Simulation summary

[HSE] InGaV2O8 (space group P2): energy of mixing from InVO4 and GaVO4 in the P2/c structure = 14.34 meV/atom